Calculated properties

| Formula | Symmetry | Theory | Remark | Total magnetic moment per formula unit [μB] |
|---|---|---|---|---|
| Li2TeCl6 | P-31m, trigonal | r2SCAN+rVV10 | - | 0.00 |
| RbNa3Hg2 | P6/mmm, hexagonal | r²SCAN | - | 0.00 |
| HfZr3VN5 | I4mm | HSE12s | not the ground state | 2.54 |
| Lu2Si2O7 | C2/m | HSE06 | - | 0.00 |